First-principles data

With PBE0, we obtain for BaSrHfZrO6 (F-43m) a unit-cell volume of 574.4 Å³, a number of atoms in the cell of 40 and a volume per atom of 14.36 Å³. With PBEsol, we obtain for ZrTiO4 (P-4m2) a unit cell volume of 62.42 Å³, a number of atoms in the cell of 6 and a volume per atom of 10.40 Å³. With r²SCAN, we obtain for CaCdAs (calcium cadmium arsenide) (C2/m) a cell volume V of 309.0 Å³ and a number of formula units Z of 4. Calculations on Cu2MgZrO4 (copper magnesium zirconium oxide) (I-4m2) with r2SCANh yield a cell volume (16 atoms) of 174.4 Å³.